SrPt3P(100) surface (P4/nmm), outermost layer a half layer of SrPtP, subsurface 2 Pt by DFT-r2SCAN => displacement of surface strontium atoms away from the middle of the slab 0.03 angstrom, displacement of surface phosphorus atoms away from the middle of the slab -0.15 angstrom, displacement of surface platinum atoms away from the middle of the slab -0.08 angstrom
Cd3ZnSTe3(11-20) surface (R3m), film 4.4 angstroms in thickness by DFT-r2SCAN => γ_surf 0.2 J m-2
AgBe2AlTe4(102) surface (I-42m) by DFT-r2SCAN => γ_surf 0.3 J m-2
Ag2In2Te3S (C2), conduction-band electrons by r2SCAN with spin–orbit coupling (remark: The undoped crystal's own electrons and holes change the coefficient by 10 μV/K or more up to 10¹⁸ per cm³ at 900 K, and the second set's often at heavier doping and lower temperature too. Those values hang on the gap, and on giving electrons and holes the same relaxation time. r2SCAN usually makes a gap too narrow. HSE06 gives these bands a gap of 0.94 eV) => thermopower at 900 K for a doping level of 1e+18 cm⁻³ -272 μV K⁻¹, thermopower at 900 K for a doping level of 1e+19 cm⁻³ -166 μV K⁻¹, thermopower at 900 K for a doping level of 1e+20 cm⁻³ -73 μV K⁻¹